DFT results

## Y3AlO6 in R3, at 9 GPa
MACE-MPA-0 (machine-learned potential) results
cell volume per atom: 12.3 Å³/atom

## intermetallic TaVWRu in F-43m, cubic
r²SCAN results
second-order elastic constant C11: 487 GPa
second-order elastic constant C12: 152 GPa
second-order elastic constant C44: 100 GPa

## LaAuO (lanthanum gold oxide) in R-3m, rhombohedral
HSE results
calculated band gap: 0.92 eV

## Ni2Mo3O8 (nickel molybdenum oxide) in P6_3mc, hexagonal
r2SCAN+U results
per-axis rms displacement of Ni atoms from equilibrium at 0 K: 0.040 Å
per-axis rms displacement of Mo atoms from equilibrium at 0 K: 0.030 Å
per-axis rms displacement of O atoms from equilibrium at 0 K: 0.051 Å

## intermetallic EuIn2Sn in P4/mmm, tetragonal
r²SCAN results
absolute local spin moment on Eu including SOC: 6.79 Bohr magnetons

## ordered WSi0.5Ge0.5 in Cmmm, orthorhombic, lattice fixed to that of Ti2SiGe
HSE results
N(E) within ~0.2 eV of EF: 0.592 states/eV per atom
average Fermi velocity: 6.913 10⁵ m/s

## VOF3 in P21/c, sheet, 2 layers
r2SCAN+D3(BJ) results
CBM depth below vacuum: 6.42 eV

## MgFeNpO6 (magnesium iron neptunium oxide) in P-31c, trigonal
HSE results
maximum magnitude of the atomic-sphere moment μ(Fe): 4.10 Bohr magnetons

## lanthana in R-3c, rhombohedral, at T = 300 K
r²SCAN results
ω at 50% κph accumulation: 49 cm-1
ω at 90% κph accumulation: 138 cm-1

## ZrMnSi2 (zirconium manganese silicide) in Immm, orthorhombic
r²SCAN results
plasma energy: 1.72 eV
rms electron group velocity at EF: 2.12 ×10⁵ m/s
resistivity–mean free path product (ρλ): 39.0 ×10⁻¹⁶ Ω m²
ωp,min: 1.58 eV
maximum plasma frequency: 1.96 eV
resistivity scaling figure of merit ρλ for the best axis: 34.2 ×10⁻¹⁶ Ω m²

## trigonal PtSe2(0001)/orthorhombic CaSc2O4(001) interface
r2SCAN+rVV10 results
shortest interatomic distance across the interface: 2.81 Å
interface dipole (ID): 0.17 eV

## NbAs in I41md
GGA-PBEsol results
G_Hill: 96.81 GPa
E_VRH: 245.6 GPa
single-crystal elastic constant C11: 292.3 GPa
single-crystal elastic constant C12: 153.1 GPa
single-crystal elastic constant C13: 120.7 GPa
single-crystal elastic constant C33: 237.0 GPa

## intermetallic ZrCu2 in P2_1/m, monoclinic, lattice fixed to that of ZrGe2
MACE-MPA-0 (machine-learned potential) results
lowest q = 0 optical phonon frequency ν_opt (minus sign if imaginary): 13.62 cm-1

## ordered Cs0.5Rb1.5OsO4 in P-3m1, trigonal
r²SCAN results
magnetic moment: 0.00 Bohr magnetons per atom

## BaTaF7 (barium tantalum fluoride) in Pa-3, cubic, sulfur replacing fluorine (S(F)), Wyckoff 24d, x = 0.05, y = 0.12, z = 0.26, optimal growth conditions for forming this defect
r2SCAN with HSE06 band edges results
remark: further charges may be stable
E_form at the VBM (q = +3): -7.36 eV
E_form at the VBM (q = +2): -3.76 eV
E_form at the VBM (q = +1): -1.09 eV
E_form at the VBM (q = 0): 2.64 eV
E_form at the VBM (q = -1): 7.50 eV

## Cs4CuSb2Br12 in C2/m, monoclinic
r2SCAN+U+rVV10 results
absolute value of eQV_zz/h at the antimony nucleus: 43.5 MHz
highest Sb NQR frequency: 12.6 MHz

## ordered AuIn0.5Ga0.5SeTe in C2, monoclinic
B3PW91 results
calculated band gap: 0.86 eV

## Sr2NiPt3Si4 (strontium nickel platinum silicide) in P-4m2, tetragonal
r²SCAN results
shear modulus: 47.1 GPa
E-modulus: 125 GPa
Poisson's coefficient ν: 0.33
mass density: 8.64 g/cm³
hydrostatic bulk modulus: 119 GPa
elastic anisotropy index Aᵁ: 0.80

## intermetallic Ca6Ni3Pd2Rh in Immm, orthorhombic
r²SCAN results
mass density: 5.002 g/cm³
average nearest-neighbor distance: 2.953 Å
average distance from Pd to its 8 nearest neighbors: 2.986 Å
average distance from Rh to its 8 nearest neighbors: 2.951 Å

## intermetallic Ag2Au2In in C2/c, monoclinic
r²SCAN results
N(EF): 0.29 per eV per atom

## CaY2Te3 (calcium yttrium telluride) in Immm, orthorhombic
r2SCAN+rVV10 results
wavelength at the reflectance minimum: 550 nm
reflectance at the dip minimum: 10 %

## Ag4FeF8 (silver iron fluoride) in C2/m, monoclinic
r2SCAN+U results
shear modulus: 9.3 GPa
E-modulus: 25.8 GPa
Poisson's coefficient ν: 0.38
mass density: 4.95 g/cm³
hydrostatic bulk modulus: 30.5 GPa

## ordered Hf0.5Zr0.5O2 in Pc, monoclinic, silicon–vacancy defect pair (Si(Hf)–v(O)), ordered alloy
HSE results
association energy (positive = bound) for Si(Hf)^{×} + v(O)^{••} ⇌ (Si(Hf)-v(O))^{••}: 1.37 eV
association energy (positive = bound) for Si(Hf)^{×} + v(O)^{×} ⇌ (Si(Hf)-v(O))^{×}: 0.70 eV
association energy (positive = bound) for Si(Hf)′ + v(O)^{×} ⇌ (Si(Hf)-v(O))′: 0.86 eV

## intermetallic BaAgIn2Ga in I4mm, tetragonal
r²SCAN results
ΔEf: -0.47 eV per atom

## AgSeCl4 in C2/c, monoclinic
r2SCAN+rVV10 results
density-of-states mass md* for holes: 3.5 m₀
effective density of states at the valence band edge at room temperature: 1.6e+20 per cm³
energy separation to the next valence band of the same spin: 0.52 eV

## amorphous ZrO2-La2O3-TeO2 (37.4 mol% ZrO2 and 7 mol% La2O3, balance TeO2)
r2SCAN+rVV10 results
remark: a learned potential made the glass
harmonic cV at 100 K: 0.180 kJ/(kg K)
harmonic cV at 150 K: 0.257 kJ/(kg K)
harmonic cV at 200 K: 0.315 kJ/(kg K)
harmonic cV at 250 K: 0.357 kJ/(kg K)
harmonic cV at room temperature: 0.388 kJ/(kg K)
harmonic cV at 400 K: 0.427 kJ/(kg K)

## Cs2Sn2O3 in Pnma
r²SCAN results
magnetic moment: 0.00 Bohr magnetons per atom

## P42/mnm TaO2(110) on Fd-3m Ge(100)
r2SCAN+rVV10 results
shortest interatomic distance across the interface: 1.94 Å
interface dipole (ID): -0.92 eV

## tetragonal ZnSnP2(101)/tetragonal AgInS2(101) interface, fit 2
r2SCAN+rVV10 results
shortest interatomic distance across the interface: 2.12 Å

## BaSr2AsN in P4/mmm
r2SCAN+SOC results
remark: The undoped crystal's own electrons and holes change the coefficient by 10 μV/K or more up to 10¹⁹ per cm³ at 300 K, up to 10²⁰ at 600 K and up to 10²⁰ at 900 K, and the second set's often at heavier doping and lower temperature too. Those values, of which some even have their sign reversed, hang on the gap, and on giving electrons and holes the same relaxation time. r2SCAN usually makes a gap too narrow. HSE06 gives these bands a gap of 0.50 eV
undoped conductivity σ along lattice vector a divided by scattering time τ at room temperature: 0.13 ×10¹⁸ per Ω m s
undoped conductivity σ along lattice vector a divided by scattering time τ at 600 K: 0.91 ×10¹⁸ per Ω m s
undoped conductivity σ along lattice vector a divided by scattering time τ at 900 K: 2.4 ×10¹⁸ per Ω m s
relaxation-time-normalized electrical conductivity of the undoped crystal parallel to the c axis at room temperature: 0.62 ×10¹⁸ per Ω m s
relaxation-time-normalized electrical conductivity of the undoped crystal parallel to the c axis at 600 K: 3.3 ×10¹⁸ per Ω m s
relaxation-time-normalized electrical conductivity of the undoped crystal parallel to the c axis at 900 K: 8.0 ×10¹⁸ per Ω m s

## FeHgO in C2/m, (100) surface, 4.3 Å film
LDA+U results
remark: doubtful
CBM depth below vacuum: 5.19 eV

## BaIr2GaGe (barium iridium gallium germanide) in P4/nmm, tetragonal
r²SCAN results
ε2^inter(0.5 eV): 47
ε2^inter(0.75 eV): 45
ε2^inter(1 eV): 26
ε2^inter(1.25 eV): 21
ε2^inter(1.5 eV): 22
ε2^inter(2 eV): 18